DFT results

Task: estimate the r2SCAN+rVV10 with HSE06 band edges result for the 2D heterostructure TeO$_2$/HfS$_3$.
Answer: conduction-band offset (TeO$_2$ minus HfS$_3$) 1.688 eV

Q: What does r2SCAN+rVV10 with HSE06 band edges give for the 2D heterostructure CaI$_2$/Sb$_2$Te$_3$?
A: The conduction-band offset (CaI$_2$ minus Sb$_2$Te$_3$) is 1.99 eV.

Q: What does r2SCAN+rVV10 with HSE06 band edges give for the 2D heterostructure Mo$_{0.75}$W$_{0.25}$Te$_2$/WTeS?
A: The conduction-band offset (Mo$_{0.75}$W$_{0.25}$Te$_2$ minus WTeS) is 0.624 eV.

Task: estimate the r2SCAN+rVV10 with HSE06 band edges result for LaOI on MoSi2N4.
Answer: conduction-band offset (LaOI minus MoSi$_2$N$_4$) 1.10 eV